Measurements on unstrained TiSi2 (face-centred orthorhombic, Fddd) find a Sommerfeld coefficient of 3.36 mJ/(mol K²) (single crystal, low-temperature heat capacity). According to PBEsol+DMFT, C54 TiSi2 (Fddd) (+1.2% uniaxial strain along [001]) has a γel of 2.967 mJ/(mol K²).
At the r2SCAN level, intermetallic Hf4TiRh3 (Pmmm) shows an E above hull of 49 meV per atom, a cohesion energy of 6.48 eV atom⁻¹, a total density of states (TDOS) at EF of 0.66 per eV per atom, a bare electronic specific heat coefficient γ of 12.40 mJ/(mol K²), a crystal density of 12.55 g cm⁻³ and a ΔHf (incl. SOC) of -0.681 eV atom⁻¹.
At the PBEsol+DMFT level, In3Ag2Co2Sb3 (indium silver cobalt antimonide) (P3m1) (pressurized to 4 GPa) shows a γel of 15.25 mJ/(mol K²).
At the r2SCAN level, intermetallic Ba2Zn2Sn3 (Cmcm) shows an E above hull of 94 meV per atom, a cohesion energy of 2.90 eV atom⁻¹, a total density of states (TDOS) at EF of 0.36 per eV per atom, a bare electronic specific heat coefficient γ of 5.88 mJ/(mol K²), a crystal density of 6.15 g cm⁻³ and a ΔHf (incl. SOC) of -0.501 eV atom⁻¹.
At the r2SCAN level, HfFe3B2 (hafnium iron boride) (P6/mmm) shows an E above hull of 218 meV per atom, a cohesion energy of 5.77 eV atom⁻¹, a total density of states (TDOS) at EF of 0.46 per eV per atom, a bare electronic specific heat coefficient γ of 6.48 mJ/(mol K²), a crystal density of 9.66 g cm⁻³ and a ΔHf (incl. SOC) of -0.318 eV atom⁻¹.
According to r2SCAN, Ni8RuTe8 (nickel ruthenium telluride) (Fm-3m) has an E above hull of 0.0 meV per atom, a cohesion energy of 3.85 eV atom⁻¹, a total density of states (TDOS) at EF of 0.67 per eV per atom, a bare electronic specific heat coefficient γ of 27.0 mJ/(mol K²), a crystal density of 7.68 g cm⁻³ and a ΔHf (incl. SOC) of -0.209 eV atom⁻¹.
At the r2SCAN level, LaIrSnH2 (P63/mmc) shows an E above hull of 0.0 meV per atom, a cohesion energy of 4.52 eV atom⁻¹, a total density of states (TDOS) at EF of 0.56 per eV per atom, a bare electronic specific heat coefficient γ of 6.55 mJ/(mol K²), a crystal density of 9.47 g cm⁻³ and a ΔHf (incl. SOC) of -0.721 eV atom⁻¹.
At the r2SCAN+rVV10 level, intermetallic Ba4Pd2Bi5 (P2/m) shows an E above hull of 87 meV per atom, a cohesion energy of 3.61 eV atom⁻¹, a total density of states (TDOS) at EF of 0.42 per eV per atom, a bare electronic specific heat coefficient γ of 10.8 mJ/(mol K²), a crystal density of 7.92 g cm⁻³ and a ΔHf (incl. SOC) of -0.837 eV atom⁻¹.
At the r2SCAN level, intermetallic RhIr2Cu (P4mm) shows an E above hull of 52 meV per atom, a cohesion energy of 5.86 eV atom⁻¹, a total density of states (TDOS) at EF of 0.69 per eV per atom, a bare electronic specific heat coefficient γ of 6.44 mJ/(mol K²), a crystal density of 16.96 g cm⁻³ and a ΔHf (incl. SOC) of 0.026 eV atom⁻¹.
At the PBEsol+DMFT level, intermetallic Ta2Fe3Al (P4/mmm) shows a γel of 23.430 mJ/(mol K²).
At the PBEsol+DMFT level, TaCo4Al3 (P4/mmm) shows a γel of 8.968 mJ/(mol K²).
At the r2SCAN level, La4IrGe (P21/m) shows an E above hull of 83 meV per atom, a cohesion energy of 5.12 eV atom⁻¹, a total density of states (TDOS) at EF of 0.86 per eV per atom, a bare electronic specific heat coefficient γ of 12.18 mJ/(mol K²), a crystal density of 7.36 g cm⁻³ and a ΔHf (incl. SOC) of -0.664 eV atom⁻¹.
At the r2SCAN level, Nb2Pt (P42/mnm) shows an E above hull of 4 meV per atom, a cohesion energy of 6.72 eV atom⁻¹, a total density of states (TDOS) at EF of 0.93 per eV per atom, a bare electronic specific heat coefficient γ of 6.60 mJ/(mol K²), a crystal density of 12.41 g cm⁻³ and a ΔHf (incl. SOC) of -0.543 eV atom⁻¹.
According to PBEsol+DMFT, RuPtCoNi2Al3 (R3m) (1:1 superlattice) has a γel of 74.472 mJ/(mol K²).
According to r2SCAN, Cu7In3 with Zn on 6 of 28 Cu sites has a relative volume change upon formation from the pure elements of -9.09 %, a ΔfH of -0.0414 eV/atom and an energy above the convex hull of competing phases of 0.013 eV/atom.
According to PET-MAD, harmonic, at constant volume, on a structure that the potential relaxed and DFT didn't, ordered Mg0.6Cd0.4O (P2_1/m) has a harmonic heat capacity at 298 K by a learned potential of 39.8 J/(mol K).